formula & space group & method & states at the Fermi level [per eV per atom] \\
\hline
Ba3AgAu2 & Cmmm & DFT (r2SCAN) & 0.87 \\
ScNb2Mn3 & P4/mmm & DFT (r2SCAN) & 0.73 \\
AlPdRhZr & F-43m, no. 216 & DFT (r2SCAN) & 0.65 \\
CsCl-type thorium monotelluride & - & r2SCAN+rVV10 & 0.42 \\
monoclinic Zn7Mg4 & - & DFT (r2SCAN) & 0.22 \\
In3La & Pm-3m, no. 221 & DFT (r2SCAN) & 0.58 \\
TiHf3Sb2P2 & P3m1, no. 156 & DFT (r2SCAN) & 0.25 \\
La2MnZnN & P4/mmm & DFT (r2SCAN) & 0.29 \\